1. MgCN2 (R-3m): BEEF-vdW cell volume (hexagonal axes, 12 atoms) 134.8 Å³, volume per atom 11.23 Å³